## CeNi2Al3 in P6/mmm
vdW-DF2 results
m_spin(Ce): 0.00 μ_B

## CeCo3B2 in P6/mmm
r2SCANh results
m_spin(Ce): 0.66 μ_B
m_spin(Co): 1.15 μ_B